Simulation summary

## K2TeS3 (P-3)
r²SCAN+rVV10 results
unit cell volume: 365.8 Å³
number of atoms in the cell: 12
volume per atom: 30.48 Å³

## Sr2CdSn3 (Cm)
BEEF-vdW results
unit cell volume (Z = 2): 381.3 Å³

## CdZn3O4 (Amm2)
PBE results
unit cell volume: 225.6 Å³
number of atoms in the cell: 16

## Ca2ZnSi3 (Fmmm)
r2SCAN results
unit cell volume (Z = 8): 992.2 Å³
volume per atom: 20.67 Å³

## InAl2N3 (Cmc21)
PET-MAD-S 1.6 (machine-learned potential) results
unit cell volume: 285.0 Å³
number of formula units Z: 4

## Lu6Hf2WC8 (P-31m)
r2SCAN results
unit cell volume (17 atoms): 242.4 Å³

## Zr2Sb (P4/nmm)
r2SCAN results
unit cell volume (Z = 2): 135.9 Å³

## BaS (P63/mmc)
HSE06 results
unit cell volume: 129.3 Å³
number of formula units Z: 2

## La2MgGa2 (P4/mbm)
r2SCAN results
unit cell volume (10 atoms): 270.9 Å³
volume per atom: 27.09 Å³

## Ba2NiF6 (P-3m1)
HSE06 results
unit cell volume (9 atoms): 130.7 Å³

## Co7Pt (Immm)
PBEsol results
unit cell volume: 178.0 Å³
number of atoms in the cell: 16

## KNaNb2S6 (Cm)
r2SCAN results
unit cell volume: 466.1 Å³
number of formula units Z: 2

## Sc2Pd2Pb (P4/mbm)
r2SCAN results
unit cell volume (Z = 2): 194.7 Å³
volume per atom: 19.47 Å³

## Ga3AlNP3 (Cm)
PET-OMAD-S (machine-learned potential) results
unit cell volume (16 atoms): 286.5 Å³

## AgInS2 (I-4m2)
PBE results
unit cell volume (Z = 8): 1374 Å³
volume per atom: 42.94 Å³

## In2AlGa3P6 (Cm)
PBEsol results
unit cell volume: 526.9 Å³
number of atoms in the cell: 24

## L11 PtCu (R-3m)
PET-MAD-S 1.6 (machine-learned potential) results
unit cell volume (hexagonal axes, 6 atoms): 81.62 Å³

## Hf8Al2Pb2N5 (P-3m1)
r2SCAN results
unit cell volume (Z = 1): 276.6 Å³

## Y3Zr2Sb3 (P4/mmm)
r2SCAN results
unit cell volume (Z = 1): 214.4 Å³
volume per atom: 26.80 Å³

## Nb3VO10 (Pm)
HSE06+D3 results
unit cell volume (14 atoms): 186.4 Å³

## CaS2O6 (R3)
rVV10 results
unit cell volume (hexagonal axes): 459.0 Å³
number of formula units Z: 3

## ScAlO3 (R32)
PBEsol results
unit cell volume (hexagonal axes): 301.2 Å³
number of atoms in the cell: 30

## Ti2NbCo4Ag (P2/m)
PET-OMat-S (machine-learned potential) results
unit cell volume (Z = 2): 217.0 Å³
volume per atom: 13.56 Å³

## LaPtZnSi2 (I4mm)
r2SCAN results
unit cell volume (10 atoms): 187.7 Å³